1. I4/mcm Ta2Ni (110) on top of F-43m cadmium selenide (110): r²SCAN+rVV10 with HSE06 band edges (remark: this method failed a lab check: a barrier's change between two metals on one substrate) n-SBH -0.22 eV, p-SBH 1.61 eV
2. monolayer GaSe on Sc(0001): r²SCAN+rVV10 with HSE06 band edges (remark: the sheet didn't stay whole; this method failed a lab check: a barrier's change between two contacts, against spectra) n-SBH 1.55 eV, p-SBH 1.44 eV
3. P63/mcm pentatitanium trisilicide (10-10) on top of Pm-3m barium stannate (110): r²SCAN+rVV10 with HSE06 band edges (remark: this method failed a lab check: a barrier's change between two metals on one substrate) n-SBH -0.786 eV, p-SBH 3.37 eV
4. 4H-SiC channel with an Y0.9Mg0.1O1.45 dielectric: r²SCAN with hybrid band edges (remark: a learned potential made the glass; this method failed a lab check: barrier for electrons) conduction-edge offset (barrier for electrons) -0.118 eV
5. NiSi on In2AsP(110): r²SCAN with HSE06 band edges (remark: this method failed a lab check: a barrier's change between two contacts on one III–V crystal; this method failed a lab check: a barrier's change between two nitrides or other such compounds on Si or Ge) n-SBH -0.126 eV, p-SBH 0.876 eV
6. Pt2Si on InAlP2(110): r²SCAN with HSE06 band edges (remark: this method failed a lab check: a barrier's change between two contacts on one III–V crystal; this method failed a lab check: a barrier's change between two nitrides or other such compounds on Si or Ge) n-SBH 1.04 eV, p-SBH 1.19 eV
7. HfPt3/c-BN (001) interface: r²SCAN with HSE06 band edges (remark: this method failed its lab check) n-SBH 3.29 eV, p-SBH 2.49 eV
8. Pnma nickel germanide (001) on top of P2/c gadolinium tantalate (001), lattice match 2: r²SCAN+rVV10 with HSE06 band edges (remark: this method failed a lab check: a barrier's change between two metals on one substrate; 4f levels left out) n-SBH 0.980 eV, p-SBH 4.62 eV
9. rhenium monosilicide/silicon (110) interface, with interfacial Zr: r²SCAN with HSE06 band edges (remark: this method failed its lab check) n-SBH 0.56 eV, p-SBH 0.56 eV
10. copper (111) contact to ML platinum ditelluride: r²SCAN+rVV10 with HSE06 band edges (remark: this method failed a lab check: a barrier's change between two contacts, against spectra) n-SBH 0.82 eV, p-SBH -0.169 eV
11. Pd on Si(111): r²SCAN with HSE06 band edges n-SBH 0.625 eV, p-SBH 0.494 eV; vs experimental value: Pd on Si: Schottky barrier for electrons 0.71 eV ((100) face, n-type), Schottky barrier for holes 0.38 eV (p-type)
12. Cmcm HfGe2(001) on P63/mmc BaAgP(10-12): r²SCAN+rVV10 with HSE06 band edges (remark: this method failed a lab check: a barrier's change between two metals on one substrate) n-SBH 0.402 eV, p-SBH 0.333 eV
13. Fm-3m aluminum (110) on top of Fm-3m potassium hexachloropalladate(IV) (110): r²SCAN+rVV10 with HSE06 band edges (remark: this method failed a lab check: a barrier's change between two metals on one substrate) n-SBH 0.194 eV, p-SBH 1.94 eV
14. P63/mmc zinc (0001) on top of Fmmm Cs2P3 (111): r²SCAN+rVV10 with HSE06 band edges (remark: this method failed a lab check: a barrier's change between two metals on one substrate) n-SBH 1.09 eV, p-SBH 0.30 eV
15. AlGaAs2 channel with a La0.9Tm0.1O1.5 dielectric: r²SCAN with hybrid band edges (remark: a learned potential made the glass; this method failed its lab check; 4f levels left out) conduction-edge offset (barrier for electrons) 1.108 eV, valence-edge offset (barrier for holes) 2.237 eV
16. Pmmn TaNi3 (010) on top of F-43m zinc telluride (110): r²SCAN+rVV10 with HSE06 band edges (remark: this method failed a lab check: a barrier's change between two metals on one substrate) n-SBH 0.91 eV, p-SBH 1.12 eV